Simulation summary

Fe$_8$GaC$_4$ (space group I4/m, tetragonal) was studied in DFT-r2SCAN, where its density of states within about 0.4 eV of the Fermi level equals 0.683 states/eV per atom, its spin polarisation near the Fermi level equals -64.86 % and its largest spin moment on one atom equals 1.939 μB.

Within r²SCAN+U, KV$_6$O$_{11}$ (space group P2$_1$, monoclinic) is found to have a field gradient Vzz (K) of -1.39 ×10²¹ V/m², a field gradient's asymmetry (K) of 0.04, a quadrupole coupling size (K) of 2.02 MHz and a highest NQR line (K) of 1.01 MHz.

Within r²SCAN+rVV10, the Cd(0001)/polar orthorhombic hafnia-structured ZrO$_2$(100) interface (remark: this method failed a lab check: a work of adhesion's change between two substrates) is found to have a work of separation of 0.49 J/m², a work of adhesion (at most twice the metal's surface energy) of 0.49 J/m² and a contact angle of 86 degrees.

Within r²SCAN + spin-orbit coupling, Mn3Ru4Al (space group Pmmm) is found to have a magnetic anisotropy constant of 1.78 MJ/m³, a magnetic anisotropy energy of 0.40 meV per magnetic atom, a magnetic anisotropy field of 12 T, a magnetic hardness parameter of 4.08, a bound on the energy product of 27 kJ/m³ and a spin magnetisation of 0.37 T.

Mn$_2$NbO$_3$(PO$_4$) (space group Cm, monoclinic) was studied in r²SCAN+U, where its elastic constant (C44) equals 54.9 GPa, its elastic constant (C55) equals 44.0 GPa, its elastic constant (C66) equals 31.5 GPa, its elastic constant (C15) equals 6.5 GPa, its elastic constant (C25) equals 17.8 GPa and its elastic constant (C35) equals 7.6 GPa.

Within DFT-PBEsol, LaY$_3$Ag$_2$ (space group P4/mmm, tetragonal) is found to have a formation energy of -0.21 eV/atom.

Within DFT-HSE06, Cs12P4O3Se5S8 (space group P1) is found to have a theoretical band gap of 3.31 eV.

The (111) surface of La3AlO (space group Pm-3m) was studied in DFT-r2SCAN, where its work function equals 3.15 eV.